Computed values

formula  space group  functional  result
SbTe3  C2  r²SCAN+rVV10  ρ$_{calc}$ 6.36 g/cm3; E$_{compound}$ − E$_{competing}$ phases 4 meV atom⁻¹; cohesion energy 2.65 eV atom⁻¹; density of states at the Fermi level 0.00 per eV per atom
Ba$_2$S$_3$  I4$_1$md  r²SCAN+rVV10  upper limit of the phonon spectrum 479 1/cm; average phonon frequency 155 1/cm; Debye temperature Θ$_D$ based on the mean phonon frequency ⟨ω⟩ 297 K; max. phononic bandgap width 219 1/cm; phonon zero-point energy E$_{ZP}$ 28.8 meV atom⁻¹; specific isochoric heat capacity c$_v$ at T = 298 K 0.316 J/g·K
RhSn$_2$  I4/mcm  PBEsol  E$_{form}$ -0.44 eV atom⁻¹
Cs$_4$Fe$_2$S$_5$  P$\bar{1}$  r²SCAN+rVV10 and HSE06  static dielectric constant 8.2